## Zr₆PtPd (#200)
BEEF-vdW results
density of states within about 0.4 eV of the Fermi level: 1.161 states/eV per atom

## Nb₉Ni₂Pt₁₆ (#71), two dopants in close proximity
r²SCAN+SOC results
density of states within about 0.4 eV of the Fermi level: 0.574 states/eV per atom

## HfZr₅N₅ (#2), Nb_{Zr} defect (site 3 of 3), 1/15 substitution
r²SCAN+SOC results
density of states within about 0.4 eV of the Fermi level: 0.371 states/eV per atom

## Nb₂V₃Fe (#166)
LDA results
density of states within about 0.4 eV of the Fermi level: 1.094 states/eV per atom

## Y₅Si₂O₁₂ (#12)
r²SCAN results
density of states within about 0.4 eV of the Fermi level: 0.520 states/eV per atom

## Hf4InGaN2 (P-6m2), S substituting for N, 1 in 8
PBEsol results
density of states within about 0.4 eV of the Fermi level: 0.340 states/eV per atom

## Hf₂Ta₂SSe₇ (#156)
rev-vdW-DF2 results
density of states within about 0.4 eV of the Fermi level: 0.373 states/eV per atom

## Mo₃VS₈ (#63)
MS-PBEl results
density of states within about 0.4 eV of the Fermi level: 0.318 states/eV per atom

## Co₄ZrTaSi₄ (#65)
TM results
density of states within about 0.4 eV of the Fermi level: 0.505 states/eV per atom
energy of mixing from Co2ZrSi2 and Co2TaSi2 in the I4/mmm structure: 1.869 meV/atom

## Ti₇MnGe₄ (#12)
HSE06 results
density of states within about 0.4 eV of the Fermi level: 0.522 states/eV per atom

## YMnCo₄ (#216), neutral Co_{Y} defect, 24-atom supercell
r²SCAN results
density of states within about 0.4 eV of the Fermi level: 0.768 states/eV per atom
spin polarisation near the Fermi level: -64.75 %
largest spin moment on one atom: 3.913 μB

## IrSn2 (Fm-3m), Pt substituting for Ir, 1 in 8
PBEsol results
density of states within about 0.4 eV of the Fermi level: 0.423 states/eV per atom

## AuAg₁₂Sn₃ (#38)
HSE06 results
density of states within about 0.4 eV of the Fermi level: 0.249 states/eV per atom

## Ca₃Ag₂Al₇ (#166), neutral Cᵢ defect, 48-atom supercell
HSE06 results
density of states within about 0.4 eV of the Fermi level: 0.308 states/eV per atom

## Lu₅Ir₂ (#15)
HSE06 results
density of states within about 0.4 eV of the Fermi level: 0.650 states/eV per atom

## Ti₄RuFe₃ (#139), -2.25% (001) biaxial strain
BLYP results
density of states within about 0.4 eV of the Fermi level: 0.509 states/eV per atom

## TiPt₄Ni₃Si₈ (#6), Au_{Pt} defect (site 2 of 4), 1/8 substitution
r²SCAN results
density of states within about 0.4 eV of the Fermi level: 0.392 states/eV per atom

## Ba₆O₅F (#12), P_{O} defect (site 2 of 3), 1/15 substitution
PBEsol results
density of states within about 0.4 eV of the Fermi level: 0.155 states/eV per atom

## TaWS₃Se (#8)
HSE06+D3(BJ) results
density of states within about 0.4 eV of the Fermi level: 0.341 states/eV per atom

## MoRu₆Co₃ (#156), Au_{Ru} defect (site 4 of 6), 16.7% Au substitution
WC results
density of states within about 0.4 eV of the Fermi level: 1.080 states/eV per atom
spin polarisation near the Fermi level: -6.90 %
net spin moment of the cell: 3.475 μB
largest spin moment on one atom: 1.418 μB

## ε-TiO, Ru_{Ti} defect (6-fold site), 1/18 substitution
HSE06 results
remark: doubtful: the cell isn't fully relaxed
density of states within about 0.4 eV of the Fermi level: 0.162 states/eV per atom

## SrLaRu2Si2 (P4mm), neutral La vacancy, 24-atom cell
HSE06 results
density of states within about 0.4 eV of the Fermi level: 0.360 states/eV per atom

## SrIrCuZn (#160), neutral Cu_{Zn} defect, 32-atom supercell
PBEsol results
density of states within about 0.4 eV of the Fermi level: 0.474 states/eV per atom

## body-centered cubic Au, Re_{Au} defect, 1/32 substitution
r²SCAN results
density of states within about 0.4 eV of the Fermi level: 0.298 states/eV per atom
spin polarisation near the Fermi level: 3.85 %
net spin moment of the cell: 2.877 μB
largest spin moment on one atom: 2.452 μB

## GdCo₂Ge₂ (#139), shear strain of +1.5% between the [001] and [100] directions
PBEsol+U results
density of states within about 0.4 eV of the Fermi level: 0.703 states/eV per atom
largest spin moment on one atom: 6.936 μB

## Hf₃Ru₄Fe (#123)
v2-sregTM results
density of states within about 0.4 eV of the Fermi level: 0.380 states/eV per atom
spin polarisation near the Fermi level: 9.63 %
largest spin moment on one atom: 3.246 μB

## WZnAl₂ (#119), Ta_{W} defect, 1/9 substitution
HSE06 results
density of states within about 0.4 eV of the Fermi level: 0.167 states/eV per atom

## Zr₃C₂O (#12)
BEEF-vdW results
density of states within about 0.4 eV of the Fermi level: 0.279 states/eV per atom

## YPd4Au3 (Pmma), Ag substituting for Au (site 2 of 3), 1 in 12
HSE06 results
density of states within about 0.4 eV of the Fermi level: 0.245 states/eV per atom

## NbWMo2Te8 (P-6m2)
LDA results
density of states within about 0.4 eV of the Fermi level: 0.315 states/eV per atom

## Mg₆Hf₂ZrIn₃ (#12), pressure: 8 GPa
r²SCAN results
density of states within about 0.4 eV of the Fermi level: 0.386 states/eV per atom

## La₂AgAl₇ (#99), Zn_{Al} defect (site 4 of 5), 1/28 substitution
PBEsol results
density of states within about 0.4 eV of the Fermi level: 0.347 states/eV per atom